Calculated properties

DFT-PBEsol predicts that orthorhombic Sc2Se3 [Pnma, orthorhombic] has a unit-cell volume (Z = 4) of 409.7 Å³.

DFT (LDA) gives rhombohedral Cu6Pb [R-3m, rhombohedral] a unit-cell volume (hexagonal axes, 21 atoms) of 277.3 Å³ and a volume per atom of 13.20 Å³.

DFT-PBE predicts that D022 TaPd3 [I4/mmm, tetragonal] has a unit-cell volume (Z = 2) of 124.3 Å³.

DFT (r2SCAN) gives cubic Li3NbS4 [P-43m, cubic] a unit-cell volume (8 atoms) of 221.8 Å³.

DFT (r2SCAN) predicts that hexagonal La(OH)3 has a unit-cell volume of 142.8 Å³ and a number of formula units Z of 2.

DFT (r2SCAN) gives monoclinic LaC4 [C2/m, monoclinic] a unit-cell volume (20 atoms) of 254.8 Å³.

DFT-PBEsol predicts that tetragonal NaSrHfNbO6 [P4/nmm, tetragonal] has a unit-cell volume of 261.3 Å³ and a number of formula units Z of 2.

DFT-PBE predicts that NiCu [P-6m2] has a unit-cell volume of 22.71 Å³, a number of formula units Z of 1 and a volume per atom of 11.35 Å³.

B3LYP predicts that B2 ScRh has a unit-cell volume of 33.98 Å³ and a number of formula units Z of 1.

vdW-DF predicts that tetragonal La3CuN3 [P4/mmm, tetragonal] has a unit-cell volume of 130.8 Å³ and a number of formula units Z of 1.

DFT-PBEsol predicts that trigonal Sr2ZnH6 [P-3m1, trigonal] has a unit-cell volume of 99.28 Å³ and a number of formula units Z of 1.

DFT-PBEsol predicts that Ba2BiTaO6 [P21/c] has a unit-cell volume of 308.5 Å³ and a number of formula units Z of 2.

DFT (r2SCAN) predicts that fluorite-type LuH2 has a unit-cell volume of 124.3 Å³ and a number of formula units Z of 4.

DFT (r2SCAN) predicts that Cs4N6BrCl [Cmmm] has a unit-cell volume (24 atoms) of 649.6 Å³.

hybrid DFT (HSE06) gives orthorhombic TeO2 [Fdd2, orthorhombic] (remark: doubtful: it relaxed to a cell whose proportions differ from the given one's by over 8%) a unit-cell volume (24 atoms) of 388.9 Å³.

DFT-PBEsol predicts that monoclinic Sr2CaIrSe6 [P2_1/c, monoclinic] has a unit-cell volume (20 atoms) of 515.9 Å³ and a volume per atom of 25.80 Å³.

PET-MAD-S 1.6 (machine-learned potential) predicts that rhombohedral GaAlN2 [R3m, rhombohedral] has a unit-cell volume (hexagonal axes) of 130.9 Å³ and a number of formula units Z of 3.

DFT (r2SCAN) predicts that rhombohedral Zn2Ni3OsO8 [R-3m, rhombohedral] has a unit-cell volume (hexagonal axes, 42 atoms) of 441.4 Å³.

DFT (r2SCAN) predicts that zincblende SiGe has a unit-cell volume of 171.6 Å³, a number of formula units Z of 4 and a volume per atom of 21.45 Å³.

DFT-PBEsol gives shandite-type Ni3Pb2Se2 [R-3m] a unit-cell volume (hexagonal axes, Z = 3) of 382.8 Å³ and a volume per atom of 18.23 Å³.

DFT (r2SCAN) predicts that α-PbO2-type TiO2 has a unit-cell volume of 122.6 Å³ and a number of atoms in the cell of 12.

PET-MAD-S 1.6 (machine-learned potential) gives monoclinic Ta5NbN3 [Cm, monoclinic] a unit-cell volume (Z = 2) of 240.7 Å³.

DFT-PBE predicts that rocksalt LaSb [Fm-3m, cubic] has a unit-cell volume (8 atoms) of 280.5 Å³.

DFT (r2SCAN) gives rhombohedral Zr2TaC [R-3m, rhombohedral] a unit-cell volume (hexagonal axes) of 208.0 Å³ and a number of atoms in the cell of 12.